| crystal | symmetry | case | method | remark | result | experiment |
|---|---|---|---|---|---|---|
| KClF6 | R-3m | under biaxial strain of -0.8% in the (11-20) plane | PET-MAD-S 1.6 (machine-learned potential) | - | energy relative to the unstrained cell 0.230 meV/atom; mean in-plane stress, positive in tension -0.331 GPa | - |
| YPd7Te2 | I4/mmm | - | r2SCAN | - | states at the Fermi level per eV per atom of its element (Y 4d) 0.24; states at the Fermi level per eV per atom of its element (Pd 4d) 0.33; states at the Fermi level per eV per atom of its element (Te 5s) 0.042; states at the Fermi level per eV per atom of its element (Te 5p) 0.67 | - |
| CuHfTaTe5 | P21/m | - | r2SCAN+rVV10 | - | volume 28.8 Å³/atom | - |
| HfAgCuIn | - | (110)-oriented slab, thickness ≈ 14 Å | r2SCAN | - | work function 4.37 eV | - |
| SO2 (sulfur dioxide) | Aea2 | under uniaxial strain of +2% in the [010] direction | r2SCAN+D3(BJ) | - | hole mass (harmonic mean over directions) 1.894 m_e; energy relative to the unstrained cell 0.029 meV/atom; uniaxial stress, positive in tension 0.358 GPa | - |
| Sr2Mo0.25Fe0.75O4 | Immm | random substitutional alloy | r2SCAN+U | - | mean nearest neighbour distances (Mo–O) 1.91 Å; mean nearest neighbour distances (Fe–O) 1.99 Å | - |
| Ca2Sc3Pt4 | P21/c | - | r2SCAN | - | calculated band gap 0.00 eV | - |
| MnCo5(101) | P4/mmm | 11.9 Å thick film | r2SCAN | doubtful | magnetic moment 2.04 μB/atom | - |
| amorphous 72.4Ta2O5·27.6HfO2 | - | - | r2SCAN+rVV10 | a learned potential made the glass | Cahill-Pohl minimum thermal conductivity at 300 K 0.80 W/(m K); Cahill-Pohl minimum thermal conductivity at high temperature 0.86 W/(m K); longitudinal speed of sound 4.26 km/s; transverse speed of sound 2.29 km/s | - |
| PdAl5 | I4/mcm | - | r2SCAN | - | permittivity at 633 nm (ε1) -3.1; permittivity at 633 nm (ε2) 35 | - |
| kesterite-type Cu2ZnGeTe4(001) | - | top layer CuGe, then 2 Te | r2SCAN+rVV10 | - | work function 4.41 eV | - |
| Fe2Te | P-3m1 | - | r2SCAN+rVV10 | - | states at Fermi level with spin-orbit coupling 0.42 per eV per atom | - |
| TaFe2In | Fm-3m | - | HSE12s | - | calculated smallest direct gap 2.443 eV | - |
| Rh2CrSb | I4/mmm | - | r2SCAN | - | nearest neighbours (Rh–Cr) 2.74 Å; nearest neighbours (Rh–Sb) 2.74 Å | - |
| Sr10Mg4FeMo5O30 | P-1 | - | r2SCAN+U | - | density 5.35 g/cm³ | - |
| AlAs3S5Cl4 | P21/m | - | r2SCAN+rVV10 shifted to the HSE06 gap | - | refractive index at long wavelengths 2.15; electronic permittivity 4.61; refractive index at 589 nm 2.24; birefringence at long wavelengths 0.142; birefringence at 589 nm 0.165; Abbe number 15 | - |
| hcp Al | P63/mmc | - | HSE06 | doubtful: differences from other cells or methods may come from unequal k-meshes, smearings or other settings | density of states within about 0.4 eV of the Fermi level 0.370 states/eV per atom | - |
| KTbS2 | R-3m | - | r2SCAN+rVV10 | - | mean Bader charge (K) 0.80 e; mean Bader charge (Tb) 1.96 e; mean Bader charge (S) -1.38 e | - |
| zinc-blende aluminum phosphide | - | - | r2SCAN | - | lattice thermal conductivity along a at 300 K by the Boltzmann equation in r2SCAN 106.44 W/(m K); lattice thermal conductivity along b at 300 K by the Boltzmann equation in r2SCAN 106.44 W/(m K); lattice thermal conductivity along c at 300 K by the Boltzmann equation in r2SCAN 106.44 W/(m K); free path beyond which half of the heat is carried at 300 K by the Boltzmann equation in r2SCAN 192.7 nm; mean lattice thermal conductivity with one isotope of each element at 300 K by the Boltzmann equation in r2SCAN 106.44 W/(m K); share of the heat-carrying phonons' scattering that is by four-phonon collisions at 300 K by the Boltzmann equation in r2SCAN 9.0 % | thermal conductivity = 0.9 W/(cm K) (zincblende), thermal conductivity = 90 W/(m K) (zincblende, 298 K) |
| Ag2GeS3 | Cmc21 | Al_{Ge}, growth conditions giving the lowest defect formation energy | r2SCAN with HSE06 band edges | - | formation energy with Fermi level at valence band top (charge +1) 1.00 eV; formation energy with Fermi level at valence band top (charge 0) 1.05 eV; formation energy with Fermi level at valence band top (charge -1) 1.17 eV | - |
| CdGa2SiO6 | C2/c | - | r2SCAN | - | energy above hull 77 meV/atom; cohesive energy 5.00 eV/atom; density 5.08 g/cm³ | - |
| Hf3SnO8 | P-43m | - | PBEsol | - | lowest optical phonon at the zone centre (negative if imaginary) 115.2 cm⁻¹; mean lattice thermal conductivity at 300 K 4.101 W/(m K); mean lattice thermal conductivity at 300 K with a single isotope of each element 4.109 W/(m K) | - |
| In7AsSb6 | R3m | - | PBEsol | metallic, and in good metals electrons carry most of the heat; the lattice part leaves out scattering by electrons, so may be too high | lowest optical phonon at the zone centre (negative if imaginary) 19.97 cm⁻¹; mean lattice thermal conductivity at 300 K 8.290 W/(m K); lattice thermal conductivity across the c axis at 300 K 8.575 W/(m K); lattice thermal conductivity along the c axis at 300 K 7.721 W/(m K); mean lattice thermal conductivity at 300 K with a single isotope of each element 8.323 W/(m K) | - |
| Na8Si7O18 | R-3m | - | r2SCAN | - | shear modulus 72 GPa; Young's modulus 182 GPa | - |